First-principles data

Crystal & Space group & Case & Functional & Remark & Result \\
\hline
non-crystalline O$_{60}$Y$_{40}$ & - & F interstitial (F$_{\mathrm{i}}$), average over sites, Fermi level at the valence band maximum, referenced to the F$_2$ molecule & HSE06 & this method failed its lab check; a learned potential made the glass & ΔE$_f$ (charge state -1) -1.03 eV \\
tetragonal Pd$_6$PtAg & P4/mmm & - & r2SCAN & - & mean atomic spin moment of platinum including its induced spin density 0.47 Bohr magnetons \\
monoclinic Sr$_2$Pd$_6$Sn & C2/m & - & r2SCAN & - & stiffness coefficient c$_{11}$ 136 GPa; stiffness coefficient c$_{12}$ 65.9 GPa; stiffness coefficient c$_{13}$ 77.7 GPa; stiffness coefficient c$_{22}$ 145 GPa; stiffness coefficient c$_{23}$ 82.9 GPa; stiffness coefficient c$_{33}$ 138 GPa \\
monoclinic Sr$_2$CdO$_2$Br$_2$ & C2/m & - & WC & - & Debye temperature from elastic constants 225.2 K \\
triclinic C$_{20}$H$_{18}$N$_4$ & P-1 & - & r2SCAN+rVV10 & - & modulus of rigidity (G) 5.6 GPa; modulus of elasticity 14.8 GPa; negative ratio of transverse to axial strain 0.33; density 1.35 g cm⁻³; hydrostatic bulk modulus 12.2 GPa; universal elastic anisotropy index 4.2 \\
orthorhombic AgAu$_6$Al$_2$ & Amm2 & - & r2SCAN & - & interband part of Im ε(ω) at a photon energy of 3 eV 7.0; interband part of Im ε(ω) at a photon energy of 5 eV 4.4 \\
cubic SrSn$_3$Cl$_8$ & Pm-3m & - & r2SCAN+rVV10 shifted to the HSE06 gap & - & direct-transition absorption onset at α = 10 × 10⁴ cm⁻¹ 4.50 eV; α$_{dir}$(589 nm) 0.00 per μm; photovoltaic efficiency limit of a 0.5 μm film from direct optical transitions 0.0 % \\
monoclinic Pr(SO$_4$)(OH) & P2$_1$/c & - & r2SCAN & - & mean Bader atomic volume of praseodymium 16.6 Å^3; mean Bader atomic volume of hydrogen 2.4 Å^3; mean Bader atomic volume of sulfur 3.4 Å^3; mean Bader atomic volume of oxygen 14.3 Å^3 \\
cubic MgHg$_3$Se$_4$ & P-43m & cell parameters taken from MgHg$_3$S$_4$ & HSE06 & - & computed direct gap E$_g$,dir 1.106 eV \\
triclinic Ag$_{24}$PtP$_7$Te$_{32}$ & P1 & - & r2SCAN+rVV10 & - & ΔE$_f$ 0.0 eV/atom \\
orthorhombic IrPTe & Pbca & Te vacancy (V$_{\mathrm{Te}}$) & r2SCAN with HSE06 band edges & further charges may be stable & ZPL position for hole capture by a center of charge 0 0.86 eV; relaxation energy for hole capture in charge state 0 0.05 eV; peak photon energy emitted if hole capture by the 0 charge state is radiative 0.80 eV; spectral width of the emission at T = 300 K (h⁺ capture, initial q = 0) 0.12 eV \\
orthorhombic Ti$_2$TaCu$_3$ & Cmmm & cell parameters taken from Ti$_2$TaAl$_3$ & r2SCAN & - & average DOS within approximately ±0.2 eV of the Fermi level 1.026 states/eV per atom \\
monoclinic Fe$_3$OF$_5$ & C2/m & T = 300 K & r2SCAN+U & - & cubic anharmonic force as a percentage of the harmonic force at classical thermal displacements 20; percentage contribution of four-phonon processes to the scattering of heat-carrying phonons 8; 100 × κ$_C$/(κ$_P$ + κ$_C$) 10 \\
tetragonal SrCaFe$_2$As$_2$F$_2$ & P4mm & - & r2SCAN & - & phonon free energy at 50 K 35 meV/atom; phonon free energy at 100 K 32 meV/atom; phonon free energy at 200 K 16 meV/atom; phonon free energy at 298 K -10 meV/atom; phonon free energy at 600 K -133 meV/atom; phonon free energy at 1000 K -356 meV/atom \\
hexagonal Ca$_3$AuAl$_3$Si$_2$ & P-62m & cell parameters taken from Ca$_3$NiAl$_3$Si$_2$ & r2SCAN & - & mean NN distance 2.758 Å; average Au-site bond length (9 nearest neighbors) 2.792 Å \\
rhombohedral SrCaNCl & R3m & - & GW (G0W0 from r2SCAN) & - & computed direct gap E$_g$,dir 3.601 eV \\
tetragonal CaHfN$_2$ & I-42d & - & PBEsol & - & hole effective mass (harmonic mean over directions) 1.223 m0; shear modulus (VRH average) 26.97 GPa; VRH-averaged elastic modulus E 73.08 GPa; second-order elastic constant C$_{11}$ 204.6 GPa; second-order elastic constant C$_{12}$ 75.53 GPa \\
triclinic calcium titanium sulfide & P1 & - & r2SCAN shifted to the HSE06 gap & - & zero-frequency electronic refractive index 2.66; electronic contribution to the dielectric constant 7.07; index of refraction n for 589 nm light 3.48; long-wavelength birefringence 0.414; Δn at 589 nm 1.631; direct-transition absorption onset at α = 1 × 10⁴ cm⁻¹ 1.85 eV \\
trigonal MgYNi$_2$P$_2$ & P-3m1 & - & r2SCAN+rVV10 & - & volume per atom 15 Å3/atom \\
rhombohedral RbSmO$_2$ & R-3m & C substitutional on O (C$_{\mathrm{O}}$) & r2SCAN with HSE06 band edges & further charges may be stable & number of singly occupied orbitals in the +4 charge state 0.00; number of singly occupied orbitals in the 0 charge state 2; number of singly occupied orbitals in the -1 charge state 1; number of singly occupied orbitals in the -2 charge state 0.00 \\
triclinic C$_3$H$_8$N$_{10}$O & P-1 & - & r2SCAN+rVV10 & - & mean Bader atomic volume of carbon 5.9 Å^3; mean Bader atomic volume of hydrogen 3.1 Å^3; mean Bader atomic volume of oxygen 17.6 Å^3; mean Bader atomic volume of nitrogen 13.2 Å^3 \\
CdMoTeO6 & P-421m & Tm on Cd's site, in the growth that favours it most & r2SCAN+rVV10 with HSE06 band edges & further charges may be stable & ΔE$_f$(q = +1) with the Fermi energy at the VBM -2.57 eV \\
quadruple perovskite CaCu3Fe4O12 & Im-3 & - & r2SCAN+U & - & ΔE$_f$ -1.4 eV/atom \\
cubic K$_2$GeH$_6$ & Fm-3m & - & r2SCAN & - & min. optical phonon freq. at Γ (imag. as negative) 125.8 cm^-1 \\